## GdO₆RhSr₃ (#167)
r2SCAN and HSE06 results
clamped-ion dielectric permittivity ε(∞): 4.17
ionic dielectric constant ε_ion: 9.50
refractive index n: 2.04
linear birefringence: 0.178
reflectance R (hν < E_g): 0.117
electronic polarizability: 19.4 Å³ per formula unit

## europium dihydride (EuH₂) (#62)
r2SCAN and HSE06 results
clamped-ion dielectric permittivity ε(∞): 5.30
ionic dielectric constant ε_ion: 4.98
refractive index n: 2.30
linear birefringence: 0.091
reflectance R (hν < E_g): 0.156
electronic polarizability: 5.64 Å³ per formula unit

## K2BiMoO4(PO4) (Ibca)
r2SCAN results
clamped-ion dielectric permittivity ε(∞): 3.05
ionic dielectric constant ε_ion: 11.5
refractive index n: 1.75
linear birefringence: 0.038
reflectance R (hν < E_g): 0.074
electronic polarizability: 21.0 Å³ per formula unit

## S₅Sm₂Sn (#55)
r2SCAN results
clamped-ion dielectric permittivity ε(∞): 9.14
ionic dielectric constant ε_ion: 11.4
refractive index n: 3.02
linear birefringence: 0.088
reflectance R (hν < E_g): 0.253
electronic polarizability: 30.2 Å³ per formula unit

## C6H14AgClN2O4 (P21/m)
HSE06 results
clamped-ion dielectric permittivity ε(∞): 2.57
refractive index n: 1.60
linear birefringence: 0.027
reflectance R (hν < E_g): 0.054
electronic polarizability: 19.7 Å³ per formula unit

## Ba3YPtRuO9 (C2/m)
r2SCAN and HSE06 results
clamped-ion dielectric permittivity ε(∞): 4.82
ionic dielectric constant ε_ion: 16.9
refractive index n: 2.19
linear birefringence: 0.220
reflectance R (hν < E_g): 0.140
electronic polarizability: 29.7 Å³ per formula unit

## AgBi2F12 (P-1)
r2SCAN+rVV10 and HSE06 results
clamped-ion dielectric permittivity ε(∞): 2.65
ionic dielectric constant ε_ion: 3.42
refractive index n: 1.63
linear birefringence: 0.078
reflectance R (hν < E_g): 0.057
electronic polarizability: 18.1 Å³ per formula unit

## BaSb (P-6m2)
r2SCAN and r2SCAN+rVV10 results
clamped-ion dielectric permittivity ε(∞): 10.1
ionic dielectric constant ε_ion: 4.35
refractive index n: 3.18
linear birefringence: 1.612
reflectance R (hν < E_g): 0.272
electronic polarizability: 15.4 Å³ per formula unit

## Au₃F₁₈Sb₂ (#14)
HSE06 results
clamped-ion dielectric permittivity ε(∞): 2.61
refractive index n: 1.62
linear birefringence: 0.163
reflectance R (hν < E_g): 0.055
electronic polarizability: 26.7 Å³ per formula unit

## C₈H₈Br₂CoN₄ (#98)
r2SCAN+rVV10 and HSE06 results
clamped-ion dielectric permittivity ε(∞): 3.06
ionic dielectric constant ε_ion: 0.83
refractive index n: 1.75
linear birefringence: 0.010
reflectance R (hν < E_g): 0.074
electronic polarizability: 26.6 Å³ per formula unit

## double perovskite ErMoO₆Sr₂
HSE06 results
clamped-ion dielectric permittivity ε(∞): 4.48
refractive index n: 2.12
linear birefringence: 0.033
reflectance R (hν < E_g): 0.128
electronic polarizability: 17.6 Å³ per formula unit

## Al₂Ba₃Cu₂F₁₆ (#4)
HSE06 results
clamped-ion dielectric permittivity ε(∞): 2.26
refractive index n: 1.50
linear birefringence: 0.015
reflectance R (hν < E_g): 0.040
electronic polarizability: 21.8 Å³ per formula unit

## FeSe₅Th₂ (#15)
r2SCAN and HSE06 results
clamped-ion dielectric permittivity ε(∞): 8.99
ionic dielectric constant ε_ion: 14.4
refractive index n: 3.00
linear birefringence: 0.107
reflectance R (hν < E_g): 0.250
electronic polarizability: 34.3 Å³ per formula unit

## silver fluoborate (AgBF₄) (#62)
r2SCAN results
clamped-ion dielectric permittivity ε(∞): 2.25
ionic dielectric constant ε_ion: 5.49
refractive index n: 1.50
linear birefringence: 0.003
reflectance R (hν < E_g): 0.040
electronic polarizability: 4.96 Å³ per formula unit

## Se₃Sr₂ (#15)
r2SCAN and r2SCAN+rVV10 results
clamped-ion dielectric permittivity ε(∞): 7.06
ionic dielectric constant ε_ion: 9.57
refractive index n: 2.66
linear birefringence: 1.102
reflectance R (hν < E_g): 0.205
electronic polarizability: 22.5 Å³ per formula unit

## H₄K₂Mg (#139)
HSE06 results
clamped-ion dielectric permittivity ε(∞): 2.97
refractive index n: 1.72
linear birefringence: 0.027
reflectance R (hν < E_g): 0.070
electronic polarizability: 10.3 Å³ per formula unit

## Ca₂LuO₆Ru (#14)
HSE06 results
clamped-ion dielectric permittivity ε(∞): 4.95
refractive index n: 2.22
linear birefringence: 0.038
reflectance R (hν < E_g): 0.144
electronic polarizability: 16.9 Å³ per formula unit

## AsNSrZn₂ (#63)
r2SCAN results
clamped-ion dielectric permittivity ε(∞): 14.5
ionic dielectric constant ε_ion: 37.8
refractive index n: 3.80
linear birefringence: 0.845
reflectance R (hν < E_g): 0.341
electronic polarizability: 17.1 Å³ per formula unit

## Ga₂O₅Ti (#15)
r2SCAN results
clamped-ion dielectric permittivity ε(∞): 4.97
ionic dielectric constant ε_ion: 63.5
refractive index n: 2.23
linear birefringence: 0.143
reflectance R (hν < E_g): 0.145
electronic polarizability: 11.0 Å³ per formula unit

## Ba₈O₂₄Ti₇Zr (#107)
HSE06 results
clamped-ion dielectric permittivity ε(∞): 4.92
refractive index n: 2.22
linear birefringence: 0.079
reflectance R (hν < E_g): 0.143
electronic polarizability: 71.3 Å³ per formula unit

## MnO₈P₂SrZn (#2)
r2SCAN+U and HSE06 results
clamped-ion dielectric permittivity ε(∞): 2.85
ionic dielectric constant ε_ion: 6.20
refractive index n: 1.69
linear birefringence: 0.036
reflectance R (hν < E_g): 0.066
electronic polarizability: 14.5 Å³ per formula unit

## BaFe₂O₈P₂ (#1)
HSE06 results
clamped-ion dielectric permittivity ε(∞): 3.13
refractive index n: 1.77
linear birefringence: 0.085
reflectance R (hν < E_g): 0.077
electronic polarizability: 16.0 Å³ per formula unit

## Fe₂O₈P₂Sr (#14)
HSE06 results
clamped-ion dielectric permittivity ε(∞): 2.93
refractive index n: 1.71
linear birefringence: 0.029
reflectance R (hν < E_g): 0.069
electronic polarizability: 15.0 Å³ per formula unit

## antimonic oxide (Sb₂O₅) (#15)
HSE06 results
clamped-ion dielectric permittivity ε(∞): 4.25
refractive index n: 2.06
linear birefringence: 0.045
reflectance R (hν < E_g): 0.120
electronic polarizability: 10.0 Å³ per formula unit
experiment: refractive index 2 (at 589 nm)

## lanthanum(III) fluoride (LaF₃) (#59)
HSE06 results
clamped-ion dielectric permittivity ε(∞): 2.82
refractive index n: 1.68
linear birefringence: 0.036
reflectance R (hν < E_g): 0.064
electronic polarizability: 4.57 Å³ per formula unit
experiment: LaF3 (P-3c1): refractive index 1.615 (single crystal, at 442 nm, 300 K)

## AgCaF₆Zn (#102)
HSE06 results
clamped-ion dielectric permittivity ε(∞): 2.52
refractive index n: 1.59
linear birefringence: 0.042
reflectance R (hν < E_g): 0.052
electronic polarizability: 10.0 Å³ per formula unit

## Mg₄Se₃Te (#160)
HSE06 results
clamped-ion dielectric permittivity ε(∞): 4.44
refractive index n: 2.11
linear birefringence: 0.006
reflectance R (hν < E_g): 0.127
electronic polarizability: 28.3 Å³ per formula unit

## Ag₂F₆Ru (#136)
HSE06 results
clamped-ion dielectric permittivity ε(∞): 2.82
refractive index n: 1.68
linear birefringence: 0.004
reflectance R (hν < E_g): 0.064
electronic polarizability: 12.7 Å³ per formula unit

## AsO₆SrTa (#149)
HSE06 results
clamped-ion dielectric permittivity ε(∞): 3.44
refractive index n: 1.85
linear birefringence: 0.246
reflectance R (hν < E_g): 0.090
electronic polarizability: 13.0 Å³ per formula unit

## Ca₂O₈Pd₃ (#166)
HSE06 results
clamped-ion dielectric permittivity ε(∞): 5.70
refractive index n: 2.39
linear birefringence: 0.656
reflectance R (hν < E_g): 0.168
electronic polarizability: 24.4 Å³ per formula unit

## AlSbSr₂Te₅ (#36)
r2SCAN and r2SCAN+rVV10 results
clamped-ion dielectric permittivity ε(∞): 9.80
ionic dielectric constant ε_ion: 22.8
refractive index n: 3.13
linear birefringence: 0.334
reflectance R (hν < E_g): 0.266
electronic polarizability: 52.9 Å³ per formula unit

## Bi₂SSe₂ (#160)
r2SCAN and r2SCAN+rVV10 results
clamped-ion dielectric permittivity ε(∞): 14.2
ionic dielectric constant ε_ion: 43.6
refractive index n: 3.77
linear birefringence: 0.922
reflectance R (hν < E_g): 0.337
electronic polarizability: 27.3 Å³ per formula unit